Computed values

formula; symmetry; functional; result
Y6FeAl2; P-62m; r²SCAN; "magnetic moment on the iron atom -2.60 μB; magnetic moment on the aluminum atom -0.05 μB"
Li5CrCl8; Cmmm; r²SCAN+U; magnetic moment on the chromium atom 2.75 μB
Sc4RuIn; C2/c; r²SCAN; magnetic moment on the ruthenium atom -0.09 μB
CoNi5Pt6; Immm; r²SCAN; magnetic moment on the cobalt atom 2.23 μB
CoRh7; Fm-3m; r²SCAN; magnetic moment on the cobalt atom 2.33 μB
ZnCrSnF6; Cc; r²SCAN+U; magnetic moment on the chromium atom 3.06 μB
Ir2CoGa; Fm-3m; r²SCAN; "magnetic moment on the iridium atom 0.33 μB; magnetic moment on the cobalt atom 2.07 μB"
NiPt2; Immm; r²SCAN; "magnetic moment on the nickel atom 1.00 μB; magnetic moment on the platinum atom 0.41 μB"
RbNaTcO4; I-4; r²SCAN; "magnetic moment on the technetium atom 0.43 μB; magnetic moment on the oxygen atom 0.06 μB"
Y3Co2Ni7; R-3m; r²SCAN; magnetic moment on the cobalt atom 1.78 μB
Mn2RuSe4; C2/m; r²SCAN; "magnetic moment on the manganese atom 4.02 μB; magnetic moment on the ruthenium atom -0.15 μB"
Rb3Ag2PuCl9; C2/m; r²SCAN+U; "magnetic moment on the silver atom -0.12 μB; magnetic moment on the plutonium atom 4.27 μB"